First-principles data

- SrMn(SeO4)2 (R-3): r²SCAN+U Mn quadrupolar coupling constant C_Q (absolute value) 8.39 MHz, highest-frequency Mn NQR line 2.52 MHz, V_zz(Se) -1.20 ×10²¹ V/m², quadrupole asymmetry parameter for selenium 0.00
- intermetallic BaPt2Ga (P63/mmc): DFT-r2SCAN Ga quadrupolar coupling constant C_Q (absolute value) 41.2 MHz, highest-frequency Ga NQR line 20.6 MHz
- C16H13NO7Zn (P-1): r²SCAN+rVV10 Zn quadrupolar coupling constant C_Q (absolute value) 17.8 MHz, highest-frequency Zn NQR line 5.20 MHz
- Mo5GeB2 (I4/mcm): DFT-r2SCAN B quadrupolar coupling constant C_Q (absolute value) 0.606 MHz, highest-frequency B NQR line 0.304 MHz